Q: What does DFT (r2SCAN) give for Se at infinite dilution in orthorhombic Mo₂C (#60) (remark: it replaces C)?
A: The heat of solution at saturation is 4.73 eV and the change of volume is 15.4 Å³ per solute atom.

Q: What does DFT (r2SCAN) give for V at infinite dilution in Bi₂Ir₂O₇ pyrochlore (remark: it replaces Ir)?
A: The heat of solution at saturation is 1.02 eV and the change of volume is 1.8 Å³ per solute atom.

Q: What does DFT (r2SCAN) give for Zn at infinite dilution in orthorhombic CaPtAl (#62) (remark: it replaces Al)?
A: The heat of solution at saturation is 0.02 eV and the change of volume is -0.1 Å³ per solute atom.

Q: What does DFT (r2SCAN) give for Au at infinite dilution in ThSi2-type YSi₂ (#141) (remark: it replaces Si)?
A: The heat of solution at saturation is -0.64 eV, the change of volume is 2.2 Å³ per solute atom and the strongest binding with a neighbouring vacancy is -0.59 eV.